First-principles data

1. MoKrI3 (space group P-31m): r²SCAN+rVV10 total spin moment 0.00 μB per formula unit
2. Ho5TeS4 (space group R-3m): r²SCAN (remark: 4f moments left out) total magnetic moment 0.00 μB per formula unit
3. FePtCu (space group Imm2): GGA-PBEsol magnetic moment per formula unit 3.23 μB
4. CoCrS2Br2 (space group Pmm2): rVV10 (remark: another spin order may be lower) total spin moment 3.02 μB per formula unit
5. Ba2SrMgO (space group P4/mmm): r²SCAN+rVV10 magnetic moment 0.00 μB/formula unit
6. Tb2TeS (space group P63/mmc): r²SCAN (remark: 4f moments left out) net magnetic moment 0.00 μB per formula unit
7. NiTiTe2 (space group Cmce): r²SCAN+rVV10 magnetic moment per formula unit 0.00 μB
8. Na2TiSe2S (space group Imm2): r²SCAN+rVV10 total spin moment 0.00 μB/formula unit
9. Heusler-type Mn3Si: GGA-PBEsol (remark: doubtful) total spin moment 1.08 μB/formula unit
10. cubic BaSnO3: r²SCAN+rVV10 total magnetic moment 0.00 μB per formula unit
11. Rb3MnO3 (space group P21/c): r²SCAN+U net moment 0.00 μB/formula unit
12. Ta3SiBi2 (space group P4/nmm): r²SCAN+rVV10 net magnetic moment per f.u. 0.00 μ_B
13. NH4BI4 (space group I41/a): r²SCAN total magnetization 0.00 μB per formula unit
14. SrGaN (space group P4/nmm): HSE net magnetic moment 0.00 μB/formula unit
15. HgTi2O5 (space group P-1): r²SCANh magnetic moment 0.00 μB per formula unit
16. In2SnV3O8 (space group Cc): PBE+U total magnetization 0.00 μB per formula unit
17. NaBaGdTe3 (space group Cmcm): GGA-PBE net magnetic moment 0.00 μB/formula unit
18. RbSr2La2BiCu3O10 (space group P-1): r²SCAN magnetic moment 0.00 μB per formula unit
19. MoVS2Te2 (space group P3m1): DFT-LDA (remark: another spin order may be lower) magnetic moment 0.54 μB/formula unit
20. Fe3Mn2Pt4Ni3 (space group P2/m): r²SCAN (remark: not the ground state) magnetic moment per formula unit 20.47 μB
21. Ni2CuZn (space group P4/mmm): r²SCAN (remark: the magnetic order is undecided) total spin moment 0.00 μB per formula unit
22. RbK3Se4 (space group C2): r²SCAN+rVV10 magnetic moment 0.00 μB per formula unit
23. KAgF4 (space group I4/mcm): r²SCAN+rVV10 magnetic moment per formula unit 0.00 μB
24. Y4NbTe5 (space group I4/m): r²SCAN net magnetic moment per f.u. 0.00 μ_B